DFT results

GFN1-xTB (tight binding) predicts that AsIn3P2 in Pmm2, #25 has a lowest ω_opt(Γ) (< 0 if imaginary) of 33.64 cm⁻¹.